Computed values

According to r2SCAN, CCr2Pd [R3m, no. 160] has an imaginary part of the dielectric constant due to interband transitions at 0.5 eV of 36, an imaginary part of the dielectric constant due to interband transitions at 0.75 eV of 56, an imaginary part of the dielectric constant due to interband transitions at 1 eV of 44, an imaginary part of the dielectric constant due to interband transitions at 1.25 eV of 36, an imaginary part of the dielectric constant due to interband transitions at 1.5 eV of 34 and an imaginary part of the dielectric constant due to interband transitions at 2 eV of 20.